compound  symmetry  method  result
tetragonal IrRh₂Ga₃  P4/mmm  r2SCAN  unit cell volume (Z = 1) 81.85 Å³
monoclinic Sn₂Pb₆Se₅TeS₂  Pm  PBEsol  unit cell volume (16 atoms) 447.5 Å³
tetragonal Pd₉CuAl₂  P4/mmm  r2SCAN  volume of the conventional unit cell (Z = 1) 172.7 Å³; volume per atom 14.39 Å³
cubic aluminum monoselenide  Fm-3m  PBEsol  unit cell volume 157.6 Å³; number of formula units Z 4
trigonal CsSbP₂O₇  P312  r2SCAN  cell volume 178.9 Å³; number of atoms in the cell 11; volume per atom 16.26 Å³
beta-PbO2  P42/mnm  PBEsol  unit-cell volume (Z = 2) 85.29 Å³
trigonal Ir₂Ni  P-3m1  HSE06  conventional cell volume (3 atoms) 40.21 Å³
β-Sn  I41/amd  PBEsol+D3(BJ)  conventional cell volume 102.3 Å³; number of atoms in the cell 4